Calculated properties

NiBa₄O₆ in R3̄c, #167 by r2SCAN+U → Pugh's ductility index (B/G) 2.02, longitudinal sound velocity vL 4.62 km s⁻¹, transverse wave speed cT 2.52 km s⁻¹, average elastic wave velocity vm 2.82 km s⁻¹, Debye temperature θD 327 K, theoretical minimum κL 0.82 W/m·K
Ca2LaZn2 in P4/mbm by DFT (r2SCAN) → density of electronic states at εF 0.68 per eV per atom
Sn₂Hg₃Ag₄Se₉ in P1, #1, holes in the valence band by r2SCAN with spin–orbit coupling (remark: The undoped crystal's own electrons and holes change the coefficient by 10 μV/K or more up to 10¹⁸ per cm³ at 600 K and up to 10¹⁹ at 900 K, and the second set's often at heavier doping and lower temperature too. Those values, of which some even have their sign reversed, hang on the gap, and on giving electrons and holes the same relaxation time. r2SCAN usually makes a gap too narrow. HSE06 gives these bands a gap of 0.95 eV) → Seebeck coefficient at 600 K and a carrier concentration of 1e+18 cm⁻³ 348 μV/K, Seebeck coefficient at 600 K and a carrier concentration of 1e+19 cm⁻³ 450 μV/K, Seebeck coefficient at 600 K and a carrier concentration of 1e+20 cm⁻³ 266 μV/K, Seebeck coefficient at 600 K and a carrier concentration of 1e+21 cm⁻³ 118 μV/K
Cd₃MgO₄ in P4̄3m, #215, uniaxially strained by +0.75% along [110] by MACE-MPA-0+D3(BJ) (machine-learned potential) → minimum optical phonon frequency ω_min at the Γ point (imaginary modes negative) 72.12 cm-1
Tl₃Pd₄ in R3̄, #148 by DFT-PBEsol → elastic modulus C33 197.5 GPa, elastic modulus C44 15.07 GPa, Poisson's ratio (Voigt–Reuss–Hill average) 0.397, longitudinal sound speed in the polycrystalline material 3.241 km s⁻¹, polycrystalline transverse sound velocity 1.339 km s⁻¹, Debye temperature from elastic constants 171.6 K
KPO₂H₂ in C2/c, #15, neutral O vacancy defect, supercell size: 24 atoms, reference: pure elements by DFT (LDA) (remark: doubtful: it includes the strain energy of another functional's geometry) → formation enthalpy 4.4 eV
CsInSe in P4/nmm by HSE06+BSE → median photon energy of the optical transitions 3.289 eV
Hf4AlSnC2 in P-6m2 by SCAN+rVV10 → DOS within ~0.2 eV of EF 0.294 states/eV per atom
aluminum in Cmcm, #63 by DFT (r2SCAN) → minimum optical phonon frequency ω_min at the Γ point (imaginary modes negative) 158.6 cm-1
InMnCuTe₃ in Cm, #8 by r2SCAN+rVV10 → main component Vzz of the EFG tensor at Cu 1.63 ×10²¹ V/m², η of the EFG at Cu 0.91, Cu quadrupolar coupling constant CQ (absolute value) 8.68 MHz, position of the highest-frequency peak in the copper NQR spectrum 4.90 MHz, main component Vzz of the EFG tensor at Mn -0.88 ×10²¹ V/m², η of the EFG at Mn 0.96
carbon in Fd3̄m, #227, Mg-vacancy complex by hybrid DFT (HSE06) (remark: Mg_C–v_C(-3) may not be converged) → net spin moment at charge -3 1 μ_B
GaZn₃Ba₂Ge₄ in P4̄m2, #115 by DFT (r2SCAN) → main component Vzz of the EFG tensor at Ba 3.18 ×10²¹ V/m², η of the EFG at Ba 0.55, Ba quadrupolar coupling constant CQ (absolute value) 18.1 MHz, position of the highest-frequency peak in the barium NQR spectrum 9.52 MHz, main component Vzz of the EFG tensor at Ga -3.94 ×10²¹ V/m², η of the EFG at Ga 0.00
Ga₂Si₂O₇ in C2/c, #15 by DFT (r2SCAN) → formation energy -2.6 eV per atom
MgCa₂Te₃ in Immm, #71 by DFT (r2SCAN) → average high-frequency dielectric constant 6.385, directionally averaged long-wavelength refractive index 2.527
Re₄Al₆La₆Sr₆Ba₃O₃₅ in C2/m, #12 by DFT (r2SCAN) → formation energy -3.0 eV per atom
SrCeO3 in Pnma, at 300 K by DFT (r2SCAN) → median free path of the heat carriers 32 nm, median group velocity of heat-carrying phonons 2.8 km s⁻¹, median relaxation time τ of the heat carriers 7.4 ps